| Compound | Space group | System | Theory | Remark | Surface energy [J m⁻²] |
|---|---|---|---|---|---|
| Y2MnCrO6 | P21/c | (0 1 0) face, top layer 2 O, then Y, pattern: 2 of 2 that end so | r2SCAN+U | - | 1.42 |
| Mg2PtIn | P63/mmc | (10-11) surface | DFT-r2SCAN | - | 1.06 |
| Zr4Ni4Ge3Si | P-43m | (221) surface, no spin | r2SCAN+rVV10 | may be polar | 2.54 |
| ordered GeTe0.75S0.25 | R3m | (10-14) face | r2SCAN+rVV10 | - | 0.35 |